Calculated properties

According to LDA, HfTaGe in P4/nmm has a volume of the conventional unit cell of 104.8 Å³ and a number of formula units Z of 2.